Simulation summary

diffusion Monte Carlo on cohesion (with LDA's fixed nodes) run on monoclinic B2 F4 S1 (C2, monoclinic) finished: DMC atomization energy per atom = 5.05 eV/atom